First-principles data

Task: estimate the r²SCAN shifted to the HSE06 gap result for Rb2XeF8 (space group Imm2).
Answer: n (E ∥ a, λ = 589 nm) 1.72, b-axis refractive index at 589 nm 1.74 and refractive index nc at 589 nm 1.70

Task: estimate the r2SCAN result for Na4PdPtH4 (space group P4/mmm).
Answer: (ρλ)_max (worst transport axis) 725 ×10⁻¹⁶ Ω m²